ordered PbSi0.5Ge1.5 in Cm, monoclinic, at 2 GPa by r²SCAN → longest Ge–neighbour distance in the first coordination sphere 2.711 Å, dilatation ΔV/V -3.526 %